Computed values

According to DFT-r2SCAN, a neutral Au vacancy (V_Au) (14-fold site) in CaAu6Ge2 in No. 123 (relative to the pure elements, supercell of 36 atoms) has an E_f of 0.48 eV. According to MACE-MPA-0 (machine-learned potential), In2Al4N3P3 in No. 8 has a lowest zone-centre optic mode frequency (negative when imaginary) of 53.94 cm-1. According to r2SCAN with the coupling to phonons, Ca2Ag5 in Ibam has a Sommerfeld coefficient γ (r2SCAN, SOC-corrected where applicable) of 8.32 mJ/(mol K²). According to DFT-r2SCAN, Ra2ScAmO6 in No. 225 has a magnitude of the Am spin magnetic moment with spin-orbit coupling of 3.77 μ_B. At the DFT-r2SCAN level, RbZnBe3F9 in P-6c2 shows a vibrational free energy F_vib at T = 50 K of 69 meV atom⁻¹, a vibrational free energy F_vib at T = 100 K of 66 meV atom⁻¹, a vibrational free energy F_vib at T = 200 K of 55 meV atom⁻¹, a vibrational free energy F_vib at T = 298 K of 35 meV atom⁻¹, a vibrational free energy F_vib at T = 600 K of -59 meV atom⁻¹ and a vibrational free energy F_vib at T = 1000 K of -239 meV atom⁻¹. According to DFT-r2SCAN, Fe3Ni in No. 166 has an average Fermi velocity of 4.691 10⁵ m/s, a spin polarization near E_F of -52.66 %, a G_Hill of 85.45 GPa, an isotropic Young's modulus in the Voigt–Reuss–Hill (VRH) scheme of 222.5 GPa, an elastic stiffness constant C11 of 331.2 GPa and an elastic stiffness constant C12 of 150.4 GPa. At the DFT-r2SCAN level, Cu5Au2Al2 in No. 12 shows a plasma frequency of 6.20 eV, a root mean square (RMS) electron velocity on the Fermi surface of 8.49 ×10⁵ m/s, a ρ_0 × λ of 11.5 ×10⁻¹⁶ Ω m², a smallest principal plasma frequency of 5.15 eV, a largest principal plasma frequency of 6.99 eV and a product of bulk resistivity and mean free path (ρ_0λ) along the optimal axis of 9.19 ×10⁻¹⁶ Ω m². According to r2SCAN+rVV10 with HSE06 band edges, Pmn21 WTe2(001) on Cmce P(010) (remark: this method failed a lab check: a barrier's change between two metals on one substrate) has an n-type SBH of 0.33 eV and a p-type SBH of 0.06 eV. At the r2SCAN + SOC level, BaBeTiO4 in No. 8 shows a valence-band spin splitting Δ_v of 0.00 meV, a spin-splitting energy ΔE (CB) of 0.00 meV and a linear spin-splitting coefficient of the conduction band of 0.05 eV Å. According to DFT-r2SCAN, Au3In2Sn2 in No. 12 has a mean Au Bader volume of 25.2 Å3, a mean In Bader volume of 23.1 Å3 and a mean Sn Bader volume of 22.8 Å3. According to DFT-r2SCAN, Y2ZnS4 in No. 62 has a bulk modulus B of 70 GPa. According to DFT-r2SCAN, KPbIrH6 in P3m1 has a volume of 13.2 Å^3/atom.